First-principles data

NaAs₃O₄I₂ (Amm2, no. 38), 2 GPa | r²SCAN | computed E_gap 0.6 eV
Ga₃BP₃Bi (Amm2, no. 38) | r²SCAN | volumetric mass density 5.330 g/cm³ | nearest-neighbor distance averaged over all atoms 2.216 Å | cell parameter a 3.861 Å | lattice parameter b 7.666 Å | lattice constant c 10.99 Å | average Bi-site bond length (4 nearest neighbors) 2.520 Å
Pd14CuAu (Amm2) | r2SCAN + spin-orbit coupling | anisotropy constant K 0.20 MJ/m³ | anisotropy energy E_ani 0.021 meV per magnetic atom | spin magnetization μ₀M 0.25 T
Ca₁₀Sn₆F (I-42m, no. 121) | r²SCAN (remark: metallic, and in good metals electrons carry most of the heat) | ratio of bulk modulus to shear modulus 1.53 | longitudinal elastic wave velocity (vl) 4.38 km s⁻¹ | shear wave velocity 2.59 km s⁻¹ | Debye velocity 2.87 km s⁻¹ | Debye temperature 276 K | minimum lattice thermal conductivity κ_min 0.56 W m⁻¹ K⁻¹
rutile nickelous fluoride (1 1 0) (P4₂/mnm, no. 136), F-terminated, with Ni₂F₂ beneath, from the bulk band edges | HSE06 | surface IP 9.5 eV
RbDyO₂ (R-3m, no. 166), N-on-O substitution (N_O) | HSE06 (remark: 4f levels left out) | (+2/+3) defect level above the top of the valence band 0.11 eV | (+2/+3) defect level below the bottom of the conduction band 4.97 eV | (+1/+2) defect level above the top of the valence band 0.98 eV | (+1/+2) defect level below the bottom of the conduction band 4.09 eV | (0/+1) defect level above the top of the valence band 1.39 eV | (0/+1) defect level below the bottom of the conduction band 3.69 eV
Cs3K3GeI8 (R-3m) | r2SCAN+rVV10 | average Bader charge of Cs 0.81 e | average Bader charge of K 0.83 e | average Bader charge of Ge 0.81 e | average Bader charge of I -0.72 e
amorphous Hf44Ta29Al22Sc5 oxide | r2SCAN+rVV10 (remark: a learned potential made the glass) | specific heat capacity in the harmonic approximation at 500 K 0.384 J/(g K) | specific heat capacity in the harmonic approximation at 600 K 0.398 J/(g K)
IrSi on a CdSe (0001) substrate | r²SCAN | interfacial energy γ 1.62 J/m²
ZnGeSe (P3m1, no. 156) | PBEsol | lowest optical phonon frequency at Γ (imaginary shown as negative) 53.48 cm^-1
Ni₃GeP (Cm, no. 8) | r²SCAN | absorption cross section per particle volume (C_abs/V) for a small sphere immersed in water, 400 to 700 nm 17 μm²/μm³ | absorption cross section per particle volume (C_abs/V) for a small sphere immersed in water, 700 to 1350 nm 5.1 μm²/μm³
LaZnGeF (P4/nmm, no. 129) | r²SCAN | average interband dielectric loss factor ε″ over the 800–2500 nm band 5.1
ScZrGa (I4mm) | r²SCAN (remark: without LO-TO splitting) | maximum zone-center phonon frequency (no LO-TO splitting) 232 cm^-1
HoPdBi (F-43m), holes | HSE06 | absolute Seebeck coefficient S(T = 900 K) at doping level N = 1e+18 cm⁻³ 41 μV/K | absolute Seebeck coefficient S(T = 900 K) at doping level N = 1e+19 cm⁻³ 95 μV/K | absolute Seebeck coefficient S(T = 900 K) at doping level N = 1e+20 cm⁻³ 154 μV/K
RhAs on an AlN (10-10) substrate | r²SCAN | interfacial energy γ 2.22 J/m²
GdCuO2 (R-3m) | r²SCAN | Bader volume averaged over Gd sites 15.0 Å3 | Bader volume averaged over Cu sites 20.0 Å3 | Bader volume averaged over O sites 14.5 Å3